DFT results

[r2SCAN] CoNi2 in Immm: volume of the conventional unit cell = 63.36 Å³, number of formula units Z = 2, volume per atom = 10.56 Å³
[PBEsol] Y2NbVO8 in I-4m2: unit cell volume = 327.8 Å³, number of atoms in the cell = 24, volume per atom = 13.66 Å³